Computed values

- ScKRbF₅ in Pmmm: HSE06+BSE binding energy of the lowest Q = 0 exciton 3.440 eV, E_X (lowest bright state) 5.656 eV, refractive index at 589 nm including excitonic effects 1.502
- ScK₃Cl₆ in R3̄: HSE06+BSE binding energy of the lowest Q = 0 exciton 2.350 eV, E_X (lowest bright state) 3.895 eV, refractive index at 589 nm including excitonic effects 1.758
- SiH3I in Pmn21, at 1.5 GPa: HSE06+BSE binding energy of the lowest Q = 0 exciton 0.758 eV, refractive index at 589 nm including excitonic effects 2.105
- LiNbO3-type lithium metatantalate, at 10 GPa: HSE06+BSE binding energy of the lowest Q = 0 exciton 0.552 eV, E_X (lowest bright state) 5.269 eV, refractive index at 589 nm including excitonic effects 2.291 [lab value: LiTaO3 (R3c) at ambient pressure: refractive index 2.18 (at 633 nm, zero field)]
- BSbO₄ in F4̄3m: HSE06+BSE binding energy of the lowest Q = 0 exciton 1.607 eV, E_X (lowest bright state) 3.472 eV, refractive index at 589 nm including excitonic effects 1.714
- tantalum(V) oxide (Ta₂O₅) in Pmmn, +1.6% biaxial strain in the (100) plane, other dimensions held: HSE06+BSE binding energy of the lowest Q = 0 exciton 0.859 eV, refractive index at 589 nm including excitonic effects 2.214 [lab value: unstrained Ta2O5 (phase not stated): refractive index 2.24 (single crystal, at 514.5 nm)]
- LaSeO₃H in P2₁/m, on the lattice of LaSeO3F: HSE06+BSE (remark: doubtful) binding energy of the lowest Q = 0 exciton 1.033 eV, refractive index at 589 nm including excitonic effects 1.949
- BiNa₂CsBr₆ in R3: HSE06+BSE binding energy of the lowest Q = 0 exciton 1.238 eV, E_X (lowest bright state) 3.365 eV, refractive index at 589 nm including excitonic effects 2.142